Calculated properties

At the SevenNet-l3i5 (machine-learned potential) level, monoclinic ordered In0.25Ga0.5Al0.25Sb (space group Cm, #8) shows a volume of the unit cell (16 atoms) of 502.7 Å³. At the LDA level, orthorhombic Cu3Mg2O5 (space group Imm2, #44) shows a volume of the unit cell of 224.1 Å³, a number of formula units Z of 2 and a volume per atom of 11.20 Å³. According to r²SCAN, tetragonal Fe5Pd (space group P4/mmm, #123) has a volume of the unit cell (18 atoms) of 222.7 Å³. At the r²SCAN level, tetragonal CaHfO6Pb2 (space group P4mm, #99) shows a volume of the unit cell (10 atoms) of 146.3 Å³ and a volume per atom of 14.63 Å³. According to GGA-PBEsol, Zr4Hf5Ti3V4 (space group I4mm) has a volume of the unit cell of 591.3 Å³ and a number of formula units Z of 2. At the GGA-PBEsol level, trigonal Hf7O30W6 (space group P3, #143) shows a volume of the unit cell of 590.3 Å³, a number of atoms in the cell of 43 and a volume per atom of 13.73 Å³. At the PET-OMat-S (machine-learned potential) level, rhombohedral Au3NbS3Se (space group R3m, #160) shows a volume of the unit cell (hexagonal axes, Z = 3) of 658.4 Å³. According to PET-OMAD-S (machine-learned potential), trigonal CGe7 (space group P3m1, #156) has a volume of the unit cell (8 atoms) of 159.3 Å³. According to r²SCAN+rVV10, monoclinic Ge3PbSe4 (space group Pm, #6) has a volume of the unit cell of 198.2 Å³ and a number of atoms in the cell of 8. At the r²SCAN level, Ba3In2PuO9 (space group P-3m1) shows a volume of the unit cell (15 atoms) of 229.7 Å³. According to r²SCAN+D3(BJ), orthorhombic ordered Ta0.25Nb0.75Se2 (space group Imm2, #44) has a volume of the unit cell (24 atoms) of 534.2 Å³. According to SG4, monoclinic RhRu6 (space group C2/m, #12) has a volume of the unit cell of 187.3 Å³ and a number of formula units Z of 2. At the r²SCAN level, monoclinic Ba2NpO6Y (space group C2/m, #12) shows a volume of the unit cell (20 atoms) of 327.2 Å³. According to PBE+D3(BJ), HfSnS4 (space group C2/m) has a volume of the unit cell of 267.4 Å³ and a number of atoms in the cell of 12. At the LDA level, hexagonal BN (space group P-6m2, #187) shows a volume of the unit cell of 34.27 Å³ and a number of atoms in the cell of 4. According to GGA-PBE, rhombohedral LuSe2Tl (space group R-3m, #166) has a volume of the unit cell (hexagonal axes, Z = 3) of 342.6 Å³ and a volume per atom of 28.55 Å³.